Simulation summary

compound; space group; functional; remark; ΔE_f [eV atom⁻¹]; observed
Ca2MgNAs; P4/mmm; DFT-LDA; -; -1.16; -
RhWO5; Pmma; r2SCAN meta-GGA; -; -1.53; -
RbCuCoTe2; I-4m2; MS-PBEl; doubtful: it includes the strain energy of another functional's geometry; -0.38; -
LiLaTe2; R-3m; HSE06 hybrid DFT; doubtful: it includes the strain energy of another functional's geometry; -1.58; -
Ta2V2CN3; Pmm2; HSE06 hybrid DFT; doubtful: it includes the strain energy of another functional's geometry; -0.82; -
La2Au3Sn6; Cmcm; r2SCAN meta-GGA; -; -0.57; -
HfGeSe4; I41/a; SevenNet-l3i5 (machine-learned potential); -; -0.65; -
WO3; Pbcm; HSE06 hybrid DFT; -; -2.12; WO3 (monoclinic, P21/c): formation enthalpy = -842.7 kJ/mol (298 K)